At the r²SCAN+rVV10 shifted to the HSE06 gap level, CsK2InP2 (space group #72) shows a refractive index at 589 nm (along a) of 2.92, a refractive index at 589 nm (along b) of 2.83 and a refractive index at 589 nm (along c) of 3.01.